LuOsB2 (Pnma) was studied in DFT (r2SCAN), where its total spin moment equals 0.00 μB/formula unit.
HfTa2 (#139) was studied in DFT (r2SCAN), where its magnetic moment equals 0.00 μB per formula unit.
Within DFT (PBE), CrSi2 (Fm-3m) (remark: another spin order may be lower) is found to have a magnetic moment per formula unit of 2.66 μB.
Ni2SiV3 (#227) was studied in DFT (r2SCAN), where its total magnetic moment equals 5.03 μB per formula unit.
Within DFT (r2SCAN), Fe3Co2Cu7 (P-4m2) (remark: another spin order may be lower) is found to have a total spin moment per formula unit of 12.56 μB.
Within DFT (r2SCAN), Ge24InPt11 (#10) is found to have a magnetic moment per formula unit of 0.00 μB.
Mn2PdRh (#225) was studied in DFT (r2SCAN) (remark: the magnetic order is undecided), where its total magnetic moment equals 9.2 μB/formula unit.
Within r2SCAN+D4, titanyl chloride (#44) is found to have a magnetic moment per formula unit of 0.00 μB.
Co3Fe (#221) was studied in DFT (LDA), where its total magnetic moment equals 7.33 μB per formula unit.
MoSi2-type Ti2Zn was studied in DFT (r2SCAN), where its total spin moment equals 0.00 μB per formula unit.
Within DFT (PBE), Co2Ga7Mg3 (#15) is found to have a magnetic moment per formula unit of 0.00 μB.
Within r2SCAN+U+rVV10, Br8Fe2RbTl (#2) is found to have a magnetic moment of 0.00 μB per formula unit.
Ca2NNa2 (#166) was studied in DFT (r2SCAN), where its total magnetic moment per formula unit equals 0.00 μ_B.
BFe2Ni (#62) was studied in DFT (r2SCAN), where its magnetic moment equals 5.2 μB/formula unit.
Within r2SCAN+U, Fe2O5Ra2 (#123) is found to have a total magnetic moment per formula unit of 0.00 μB.
Within DFT (LDA), AsLiMn (#129) is found to have a total magnetic moment per formula unit of 0.00 μ_B.
Within DFT (r2SCAN), GdNiAl (P-62m) (remark: the magnetic order is undecided) is found to have a magnetic moment of 7.35 μB per formula unit.
titanium trichloride (#162) was studied in rev-vdW-DF2 (remark: another spin order may be lower), where its magnetic moment per formula unit equals 1.0 μB.
FeNb6Ni (#139) was studied in DFT (r2SCAN), where its magnetic moment per formula unit equals 0.00 μB.
Within r2SCAN+rVV10, GaRuSb3Y (#99) is found to have a M_tot of 0.00 μB per formula unit.
KAgCl3 (C2/m) was studied in r2SCAN+rVV10, where its magnetic moment equals 0.00 μB/formula unit.
Within DFT (r2SCAN), AsCrGeO (#26) is found to have a magnetic moment of 0.00 μB/formula unit.
Within DFT (r2SCAN), Cu2Hg4Sc3 (#174) is found to have a magnetic moment of 0.00 μB/formula unit.
Within r2SCAN+U, GdVO3 (Pnma) is found to have a magnetic moment of 5.0 μB/formula unit.
Within DFT (r2SCAN), GeTe3Tl3 (#2) is found to have a total magnetic moment of 0.00 μB/formula unit.
Within N12, AuCu2Ni (#160) is found to have a magnetic moment of 0.00 μB per formula unit.
Within DFT (r2SCAN), O6RuSr2Tc (#14) is found to have a total spin moment of 0.00 μB per formula unit.
Within DFT (r2SCAN), O8Sn3Ti (#71) is found to have a magnetic moment of 0.00 μB per formula unit.
AlBeNaP2 (#156) was studied in hybrid DFT (HSE06), where its magnetic moment equals 0.00 μB per formula unit.
FeOCl (Pca21) was studied in r2SCAN+U, where its magnetic moment equals 0.00 μB/formula unit.
Ba3Cr2O9Te (#186) was studied in PBE+U, where its net magnetic moment equals 0.00 μB per formula unit.
Within DFT (r2SCAN), BaSr3Cu8(BO3)8 (P222) is found to have a total magnetic moment per formula unit of 0.00 μ_B.